First-principles data

With r2SCAN meta-GGA, we obtain for MgAg2ZnGa2 (P21/m) a mean Bader basin volume V_Bader of Mg of 7.8 Å³, a mean Bader basin volume V_Bader of Ag of 24.2 Å³, a mean Bader basin volume V_Bader of Zn of 17.2 Å³ and a mean Bader basin volume V_Bader of Ga of 18.0 Å³.
Calculations on Au2Ti3W3 (R32) with WC yield a DOS within ~0.2 eV of E_F of 0.988 states/eV per atom.